Within HSE06, p-type conduction in DySb in Fm-3m is found to have a maximum PF/τ at 300 K of 0.17 ×10¹⁰ W/(m K² s), a maximum PF/τ at 600 K of 0.77 ×10¹⁰ W/(m K² s) and a maximum PF/τ at 900 K of 1.7 ×10¹⁰ W/(m K² s).
P-type conduction in BaAl2(P2O7)2 in P-1 was studied in HSE06 + spin-orbit coupling, where its maximum PF/τ at 300 K equals 11 ×10¹⁰ W/(m K² s), its maximum PF/τ at 600 K equals 14 ×10¹⁰ W/(m K² s) and its maximum PF/τ at 900 K equals 14 ×10¹⁰ W/(m K² s).
Within r2SCAN + spin-orbit coupling, p-type conduction in Cd5(BO3)3F in Cm (remark: The holes are so heavy that they may hop rather than move in bands, which the calculation assumes) is found to have a maximum PF/τ at 300 K of 8.5 ×10¹⁰ W/(m K² s), a maximum PF/τ at 600 K of 9.2 ×10¹⁰ W/(m K² s) and a maximum PF/τ at 900 K of 9.9 ×10¹⁰ W/(m K² s).
Holes in zinc-blende ZnSe in F-43m was studied in HSE06 + spin-orbit coupling, where its peak relaxation-time-normalized power factor at 600 K with S at least 100 μV K⁻¹ in absolute value equals 23 ×10¹⁰ W/(m K² s).
CB electrons in CoAuS2 in R-3m was studied in HSE06 + spin-orbit coupling, where its peak relaxation-time-normalized power factor at 300 K with S at least 100 μV K⁻¹ in absolute value equals 24 ×10¹⁰ W/(m K² s).
Electrons in Cs2GeCl6 in Fm-3m was studied in HSE06 + spin-orbit coupling, where its maximum PF/τ at 300 K equals 3.1 ×10¹⁰ W/(m K² s), its maximum PF/τ at 600 K equals 8.2 ×10¹⁰ W/(m K² s) and its maximum PF/τ at 900 K equals 14 ×10¹⁰ W/(m K² s).
CB electrons in LiSbS2 in C2/c was studied in r2SCAN + spin-orbit coupling (remark: The undoped crystal's own electrons and holes change the coefficient by 10 μV/K or more up to 10¹⁸ per cm³ at 600 K and up to 10¹⁹ at 900 K, and the second set's often at heavier doping and lower temperature too. Those values hang on the gap, and on giving electrons and holes the same relaxation time. r2SCAN usually makes a gap too narrow. HSE06 gives these bands a gap of 0.92 eV), where its maximum PF/τ at 300 K equals 20 ×10¹⁰ W/(m K² s), its maximum PF/τ at 600 K equals 55 ×10¹⁰ W/(m K² s) and its maximum PF/τ at 900 K equals 94 ×10¹⁰ W/(m K² s).
Electrons in wurtzite MgTe in P63mc was studied in HSE06 + spin-orbit coupling, where its peak relaxation-time-normalized power factor at 300 K with S at least 100 μV K⁻¹ in absolute value equals 1.7 ×10¹⁰ W/(m K² s).
Electrons in BaSnGe3O9 in P-6c2 was studied in HSE06 + spin-orbit coupling, where its maximum PF/τ at 300 K equals 2.6 ×10¹⁰ W/(m K² s), its maximum PF/τ at 600 K equals 7.0 ×10¹⁰ W/(m K² s) and its maximum PF/τ at 900 K equals 13 ×10¹⁰ W/(m K² s).
CB electrons in CaZnAsF in P4/nmm was studied in HSE06 + spin-orbit coupling, where its peak relaxation-time-normalized power factor at 300 K with S at least 100 μV K⁻¹ in absolute value equals 10 ×10¹⁰ W/(m K² s).
P-type conduction in NaBa4CuO4(CO3)2 in I-42m was studied in HSE06 + spin-orbit coupling, where its maximum PF/τ at 300 K equals 7.7 ×10¹⁰ W/(m K² s), its maximum PF/τ at 600 K equals 14 ×10¹⁰ W/(m K² s) and its maximum PF/τ at 900 K equals 21 ×10¹⁰ W/(m K² s).
Within r2SCAN + spin-orbit coupling, CB electrons in Ba2LaBiO6 in C2/m is found to have a maximum PF/τ at 300 K of 6.1 ×10¹⁰ W/(m K² s), a maximum PF/τ at 600 K of 19 ×10¹⁰ W/(m K² s) and a maximum PF/τ at 900 K of 33 ×10¹⁰ W/(m K² s).
Electrons in AgAlP2S6 in C2 was studied in HSE06 + spin-orbit coupling, where its peak relaxation-time-normalized power factor at 300 K with S at least 100 μV K⁻¹ in absolute value equals 2.6 ×10¹⁰ W/(m K² s) and its peak relaxation-time-normalized power factor at 600 K with S at least 100 μV K⁻¹ in absolute value equals 7.6 ×10¹⁰ W/(m K² s).
Within r2SCAN + spin-orbit coupling, CB electrons in Sr2ZnPN in P21/m (remark: The undoped crystal's own electrons and holes change the coefficient by 10 μV/K or more up to 10¹⁸ per cm³ at 900 K, and the second set's often at heavier doping and lower temperature too. Those values hang on the gap, and on giving electrons and holes the same relaxation time. r2SCAN usually makes a gap too narrow. HSE06 gives these bands a gap of 1.69 eV) is found to have a maximum PF/τ at 300 K of 14 ×10¹⁰ W/(m K² s), a maximum PF/τ at 600 K of 30 ×10¹⁰ W/(m K² s) and a maximum PF/τ at 900 K of 43 ×10¹⁰ W/(m K² s).
Within r2SCAN + spin-orbit coupling, p-type conduction in layered perovskite Ca3Ti2O7 (remark: The holes are so heavy that they may hop rather than move in bands, which the calculation assumes) is found to have a maximum PF/τ at 300 K of 14 ×10¹⁰ W/(m K² s) and a maximum PF/τ at 600 K of 17 ×10¹⁰ W/(m K² s).
Within HSE06 + spin-orbit coupling, CB electrons in Al2SiO in I-42d is found to have a maximum PF/τ at 300 K of 2.3 ×10¹⁰ W/(m K² s), a maximum PF/τ at 600 K of 7.2 ×10¹⁰ W/(m K² s) and a maximum PF/τ at 900 K of 13 ×10¹⁰ W/(m K² s).